Task: estimate the HSE result for LaCo12B6 (space group R-3m).
Answer: density of states N(E) averaged over approximately E<sub>F</sub> ± 0.4 eV 0.224 states/eV per atom, spin polarization around the Fermi energy 25.50 % and maximum spin magnetic moment on a single atom 1.935 Bohr magnetons
Measurements on it find an ordered moment of 0.84 μB (for Co, 2 K, 18h site, conical structure, neutron diffraction).

Q: What does r2SCAN+U give for monoclinic Ca<sub>3</sub>Ni<sub>2</sub>Si<sub>4</sub>O<sub>14</sub> (space group #15)?
A: The c-axis electron effective mass is 6.1 mₑ and the electron effective mass along b is 27 mₑ.

Q: What does r²SCAN give for CaGa2GeO6 (space group C2/c) (remark: has imaginary modes)?
A: The electronic dielectric constant is 3.20, the RI is 1.79, the linear birefringence is 0.033, the reflectance in the transparent region below the gap is 0.080, the electronic part of the polarisability (α<sub>el</sub>) is 13.1 Å³ per formula unit and the largest ω<sub>LO</sub> among the polar modes is 871 1/cm.

Q: What does r2SCAN+U give for tetragonal Fe<sub>4</sub>Mo<sub>3</sub>O<sub>14</sub> (iron molybdenum oxide) (space group #121)?
A: The ΔE<sub>f</sub> is -1.78 eV/atom.

Q: What does rMS-RPBEl give for Na2ScSbS4 (space group P2/m) (remark: doubtful)?
A: The m<sub>e</sub>* is 0.44 mₑ.

Task: estimate the SevenNet-0 (machine-learned potential) result for tetragonal CaSc<sub>2</sub>AlO (calcium scandium aluminum oxide) (space group #123) (remark: without LO-TO splitting).
Answer: highest phonon wavenumber at q = 0 (without LO–TO splitting) 305 1/cm

Task: estimate the MACE-MPA-0 (machine-learned potential) result for hexagonal CaPt<sub>3</sub>B (calcium platinum boride) (space group #187) (remark: without LO-TO splitting).
Answer: highest phonon wavenumber at q = 0 (without LO–TO splitting) 490 1/cm

Task: estimate the r²SCAN result for La3Ge2Cl (space group Immm).
Answer: g(E<sub>F</sub>) 0.18 per eV per atom

Task: estimate the r2SCAN+U result for monoclinic FeP<sub>4</sub>O<sub>12</sub> (space group #4).
Answer: m<sub>e</sub>* 22.00 mₑ

Task: estimate the r2SCAN+rVV10 with HSE06 band edges result for a substitutional F impurity at the S site (F<sub>S</sub>) in monoclinic InSbS (space group #12) (remark: further charges may be stable).
Answer: transition level (1-/1+) above E<sub>v</sub> 0.88 eV and transition level (1-/1+) below E<sub>c</sub> 0.52 eV

Q: What does r²SCAN give for orthorhombic intermetallic Hf<sub>6</sub>Rh<sub>5</sub>Zn (space group #71)?
A: The ε<sub>2</sub>^inter(0.5 eV) is 134, the ε<sub>2</sub>^inter(0.75 eV) is 56, the ε<sub>2</sub>^inter(1 eV) is 32, the ε<sub>2</sub>^inter(1.25 eV) is 22, the ε<sub>2</sub>^inter(1.5 eV) is 16 and the ε<sub>2</sub>^inter(2 eV) is 10.

Q: What does r2SCAN+U+rVV10 shifted to the HSE06 gap give for orthorhombic VO(SO<sub>4</sub>)·5H<sub>2</sub>O (space group #31)?
A: The index of refraction along a at a wavelength of 589 nm is 1.54, the RI at 589 nm (along b) is 1.55 and the n (E ∥ c, λ = 589 nm) is 1.65.
As measured, VOSO4(H2O)5 (minasragrite, P21/c) has a refractive index of 1.536 (at 589 nm, biaxial crystal).

Task: estimate the GGA-PBEsol result for a substitutional Sn impurity at the Si site (Sn<sub>Si</sub>) in hexagonal Y<sub>5</sub>Si<sub>3</sub> (yttrium silicide) (space group #193) (1 in every 12 substituted).
Answer: energy of substitution 0.00 eV

Task: estimate the r2SCAN+U, scaled to measurement result for weberite-type Na<sub>2</sub>ZnGaF<sub>7</sub>.
Answer: photoluminescence (PL) emission energy of divalent manganese from r2SCAN with a Hubbard U correction 2.09 eV

Q: What does r2SCAN shifted to the HSE06 gap + spin-orbit coupling give for monoclinic K<sub>2</sub>BiSbS<sub>4</sub> (space group #10)?
A: The refractive index in the long-wavelength limit is 2.88, the electronic dielectric constant is 8.32, the index of refraction at 589 nm is 3.52, the optical birefringence (λ → ∞) is 0.317, the double refraction for 589 nm light is 0.700 and the lowest photon energy with direct absorption coefficient α<sub>dir</sub> ≥ 1 μm⁻¹ is 1.91 eV.

Task: estimate the r²SCAN result for Ta substituting for Zr in SrZrGeO5 (space group C2/c) (1 in 4).
Answer: a 6.978 angstrom, length of lattice vector b 9.369 angstrom, unit cell dimension c 7.520 angstrom, ⟨d⟩ from the doped site to its 6 NNs 2.023 angstrom and per-atom volume change ΔV/V<sub>0</sub> -0.556 %